* Al4CuCoNb2 in R-3m: r²SCAN volume of the conventional unit cell (hexagonal axes, 24 atoms) 348.0 Å³
* Cu3NbSe2S2 in Cmm2: PBE unit cell volume (Z = 2) 357.4 Å³, volume per atom 22.34 Å³
* Co3Mn4TbO12 in Im-3: PBE+U volume of the conventional unit cell (Z = 2) 410.8 Å³
* Bi2Ba3O in Cmcm: r2SCAN+rVV10 unit-cell volume 842.2 Å³, number of atoms in the cell 24
* AlCo3Si4 in R-3m: r²SCAN conventional cell volume (hexagonal axes, 24 atoms) 293.8 Å³
* PdSn4 in Ccce: r²SCAN volume of the unit cell 483.8 Å³, number of formula units Z 4
* ordered Mg0.5Hg0.5Si0.5Ge0.5As2 in I-4: PBEsol unit cell volume (16 atoms) 386.5 Å³
* ordered GaP0.5Sb0.5 in R3m: MACE-MPA-0 (machine-learned potential) volume of the unit cell (hexagonal axes) 303.2 Å³, number of atoms in the cell 12, volume per atom 25.27 Å³